| Formula | Symmetry | Method | Result |
|---|---|---|---|
| RuTa3Se8 | Imm2 | r2SCAN | majority-minus-minority spin polarisation of the current 0.00 %; ω_p,min over all directions 0.44 eV; maximum ω_p along any direction with the r2SCAN meta-GGA 2.71 eV; resistivity–mean free path product 31.6 10⁻¹⁶ Ω m²; ρλ along the best axis 18.7 10⁻¹⁶ Ω m²; worst-axis ρλ product 677.5 10⁻¹⁶ Ω m² |
| SnTe3 (tin telluride) | P4/mmm | r²SCAN+rVV10 | majority-minus-minority spin polarisation of the current 0.00 %; Fermi velocity (RMS average) 14.03 10⁵ m/s; ω_p,min over all directions 7.91 eV; resistivity–mean free path product 11.3 10⁻¹⁶ Ω m²; ρλ along the best axis 10.6 10⁻¹⁶ Ω m²; worst-axis ρλ product 11.7 10⁻¹⁶ Ω m² |
| F1 Ge4 H5 Pd2 Rh2 Sr5 | I-4m2 | r2SCAN | majority-minus-minority spin polarisation of the current 0.00 %; ω_p,min over all directions 0.04 eV; maximum plasma frequency over all directions 2.93 eV; resistivity–mean free path product 36.1 10⁻¹⁶ Ω m²; ρλ along the best axis 24.1 10⁻¹⁶ Ω m²; Fermi velocity (RMS average) 3.72 10⁵ m/s |
| In4Sb3 (indium antimonide) | R-3m | r2SCAN | majority-minus-minority spin polarisation of the current 0.00 %; ω_p,min over all directions 5.47 eV; maximum plasma frequency over all directions 5.57 eV; resistivity–mean free path product 14.6 10⁻¹⁶ Ω m²; ρλ along the best axis 14.4 10⁻¹⁶ Ω m²; worst-axis ρλ product 14.7 10⁻¹⁶ Ω m² |
| Hf3Se2 (hafnium selenide) | I4/mmm | r²SCAN+rVV10 | majority-minus-minority spin polarisation of the current 0.00 %; Fermi velocity (RMS average) 5.89 10⁵ m/s; ω_p,min over all directions 1.42 eV; resistivity–mean free path product 23.0 10⁻¹⁶ Ω m²; ρλ along the best axis 16.3 10⁻¹⁶ Ω m²; worst-axis ρλ product 125.1 10⁻¹⁶ Ω m² |
| Bi3 F2 O4 | P4_2/mnm | r²SCAN+rVV10 | majority-minus-minority spin polarisation of the current 0.00 %; Fermi velocity (RMS average) 2.40 10⁵ m/s; ω_p,min over all directions 1.38 eV; resistivity–mean free path product 43.0 10⁻¹⁶ Ω m²; ρλ along the best axis 35.6 10⁻¹⁶ Ω m²; worst-axis ρλ product 74.1 10⁻¹⁶ Ω m² |